DFT results

According to r2SCAN meta-GGA, Ba3YPtRuO9 in C2/m (at 600 K) has a median phonon MFP for thermal transport of 5.9 nm, a median group velocity of heat-carrying phonons of 2.4 km s⁻¹ and a κ-weighted median phonon relaxation time of 2.7 ps.
According to r2SCAN meta-GGA, YScO2S in P4mm (at 300 K) has a median phonon MFP for thermal transport of 53 nm, a median group velocity of heat-carrying phonons of 3.4 km s⁻¹ and a κ-weighted median phonon relaxation time of 14 ps.
According to r2SCAN meta-GGA, BaNd2Sc2O7 in P42/mnm (temperature: 600 K) has a median phonon MFP for thermal transport of 22 nm, a median group velocity of heat-carrying phonons of 2.9 km s⁻¹ and a κ-weighted median phonon relaxation time of 7.6 ps.
At the r2SCAN meta-GGA level, PtAlO4 in I41md (at 300 K) shows a median phonon MFP for thermal transport of 140 nm, a median group velocity of heat-carrying phonons of 3.7 km s⁻¹ and a κ-weighted median phonon relaxation time of 34 ps.
At the r2SCAN meta-GGA level, Gd3WO6(BO3) in P63 (temperature: 300 K) shows a median phonon MFP for thermal transport of 27 nm, a median group velocity of heat-carrying phonons of 2.5 km s⁻¹ and a κ-weighted median phonon relaxation time of 8.7 ps.
According to r2SCAN+rVV10, Se2F in P1 (temperature: 300 K) has a median phonon MFP for thermal transport of 4.7 nm, a median group velocity of heat-carrying phonons of 1.7 km s⁻¹ and a κ-weighted median phonon relaxation time of 2.7 ps.
According to r2SCAN+rVV10, Y2SiCl2 in P-3m1 (temperature: 300 K) has a median phonon MFP for thermal transport of 34 nm, a median group velocity of heat-carrying phonons of 2.5 km s⁻¹ and a κ-weighted median phonon relaxation time of 14 ps.
At the r2SCAN+rVV10 level, Rb2CuVS4 in Fddd (temperature: 300 K) shows a median phonon MFP for thermal transport of 8.9 nm, a median group velocity of heat-carrying phonons of 1.9 km s⁻¹ and a κ-weighted median phonon relaxation time of 5.0 ps.
At the r2SCAN meta-GGA level, SrLaMgRuO6 in Pc (temperature: 300 K) shows a median phonon MFP for thermal transport of 55 nm, a median group velocity of heat-carrying phonons of 3.2 km s⁻¹ and a κ-weighted median phonon relaxation time of 13 ps.
At the r2SCAN meta-GGA level, Na2PdP2O7 in C2/c (temperature: 600 K) shows a median phonon MFP for thermal transport of 7.1 nm, a median group velocity of heat-carrying phonons of 2.3 km s⁻¹ and a κ-weighted median phonon relaxation time of 2.5 ps.
At the r2SCAN meta-GGA level, PbLa3VO8 in Cmcm (temperature: 300 K) shows a median phonon MFP for thermal transport of 13 nm, a median group velocity of heat-carrying phonons of 2.1 km s⁻¹ and a κ-weighted median phonon relaxation time of 6.4 ps.
At the r2SCAN+rVV10 level, AgCuCdSnSe4 in I-4 (at 300 K) shows a median phonon MFP for thermal transport of 37 nm, a median group velocity of heat-carrying phonons of 1.7 km s⁻¹ and a κ-weighted median phonon relaxation time of 22 ps.
According to r2SCAN meta-GGA, perovskite KCuF3 in I4/mcm (temperature: 300 K) has a median phonon MFP for thermal transport of 4.1 nm, a median group velocity of heat-carrying phonons of 2.5 km s⁻¹ and a κ-weighted median phonon relaxation time of 1.5 ps.
According to r2SCAN+rVV10, KMgIrCl6 in P-31c (temperature: 300 K) has a median phonon MFP for thermal transport of 13 nm, a median group velocity of heat-carrying phonons of 1.9 km s⁻¹ and a κ-weighted median phonon relaxation time of 6.3 ps.
At the r2SCAN meta-GGA level, BaSnV2O8 in P-3 (temperature: 300 K) shows a median phonon MFP for thermal transport of 1.5 nm, a median group velocity of heat-carrying phonons of 2.0 km s⁻¹ and a κ-weighted median phonon relaxation time of 0.81 ps.
According to r2SCAN meta-GGA, Na2Cu2Si4O11 in P-1 (temperature: 300 K) has a median phonon MFP for thermal transport of 8.9 nm, a median group velocity of heat-carrying phonons of 3.0 km s⁻¹ and a κ-weighted median phonon relaxation time of 2.8 ps.
At the r2SCAN+rVV10 level, BaCaMgSbAs in Cmc21 (temperature: 300 K) shows a median phonon MFP for thermal transport of 29 nm, a median group velocity of heat-carrying phonons of 2.1 km s⁻¹ and a κ-weighted median phonon relaxation time of 12 ps.
According to r2SCAN meta-GGA, ordered Mg0.5Zn0.5S in Cm (temperature: 300 K) has a median phonon MFP for thermal transport of 130 nm, a median group velocity of heat-carrying phonons of 3.0 km s⁻¹ and a κ-weighted median phonon relaxation time of 42 ps.
At the r2SCAN meta-GGA level, MgWO4 in P2/c (temperature: 300 K) shows a median phonon MFP for thermal transport of 30 nm, a median group velocity of heat-carrying phonons of 2.6 km s⁻¹ and a κ-weighted median phonon relaxation time of 10 ps.
According to r2SCAN meta-GGA, Cu2SnS3 in Cc (at 300 K) has a median phonon MFP for thermal transport of 150 nm, a median group velocity of heat-carrying phonons of 2.5 km s⁻¹ and a κ-weighted median phonon relaxation time of 56 ps.
According to r2SCAN+rVV10, ordered MgTe0.5S0.5 in R3m (temperature: 600 K) has a median phonon MFP for thermal transport of 22 nm, a median group velocity of heat-carrying phonons of 2.3 km s⁻¹ and a κ-weighted median phonon relaxation time of 11 ps.
According to r2SCAN meta-GGA, thiospinel Co2FeS4 (temperature: 600 K) has a median phonon MFP for thermal transport of 33 nm, a median group velocity of heat-carrying phonons of 3.1 km s⁻¹ and a κ-weighted median phonon relaxation time of 9.3 ps.
At the r2SCAN+U level, CoMnSeO6 in C2/c (at 600 K) shows a median phonon MFP for thermal transport of 19 nm, a median group velocity of heat-carrying phonons of 4.1 km s⁻¹ and a κ-weighted median phonon relaxation time of 4.1 ps.
At the r2SCAN meta-GGA level, InSi23 in Pm-3n (temperature: 600 K) shows a median phonon MFP for thermal transport of 47 nm, a median group velocity of heat-carrying phonons of 3.6 km s⁻¹ and a κ-weighted median phonon relaxation time of 13 ps.